r²SCAN+rVV10 with HSE06 band edges gives the Im-3m W (110)/R-3c Al2O3 (01-12) interface (remark: this method failed a lab check: a barrier's change between two metals on one substrate) a Schottky barrier to the conduction band of 3.66 eV and a Schottky barrier to the valence band of 4.54 eV. Experiment gives W on Al2O3 a Schottky barrier for electrons of 3.9 eV (film, STM hot-electron injection). LDA gives HgK4P2 [R-3m] ((11-20) plane strained biaxially by +0.5%) (remark: doubtful) a harmonic average of the effective mass of holes over crystal directions of 2.191 mₑ. r²SCAN gives BaSrTi2Sn4O12 [I4mm] (-2% biaxial strain in the (001) plane) a theoretical energy gap of 1.3 eV. r²SCAN predicts that Na2HgS2O8 [C2/c] has an electron effective mass at 3° from the normal to the bc plane of 0.49 mₑ, an effective electron mass in the b direction of 0.82 mₑ and an electron effective mass in a direction tilted 3 degrees from the c axis of 0.97 mₑ.